First-principles data

DFT (r2SCAN) run on AgAu2Sn2 (space group Immm, no. 71) finished: states at the Fermi level per eV per atom of its element (Ag 4d) = 0.048, states at the Fermi level per eV per atom of its element (Au 5d) = 0.086, states at the Fermi level per eV per atom of its element (Sn 5s) = 0.071, states at the Fermi level per eV per atom of its element (Sn 5p) = 0.56